Simulation summary

When LiHg₂GaS₄ [Pmn2₁, No. 31] is calculated with DFT-r2SCAN, the electronic permittivity by r2SCAN is 6.12. When Cs₂PdI₄ [P4/mmm, No. 123] is calculated with DFT-r2SCAN, the electronic permittivity by r2SCAN is 3.29. When NaBa₄Sb₃O₁₂ [Im-3m, No. 229] is calculated with DFT-r2SCAN, the electronic permittivity by r2SCAN is 3.98. We ran DFT-r2SCAN on Ag2CdGeTeS3 [Cm] and found that its electronic permittivity by r2SCAN is 7.61. When Bi₂GeS₄ [R-3m, No. 166] is calculated with DFT-r2SCAN, the electronic permittivity by r2SCAN is 15.66. We ran DFT-r2SCAN on ilmenite-type ZnTiO3 [R-3] and found that its electronic permittivity by r2SCAN is 5.32.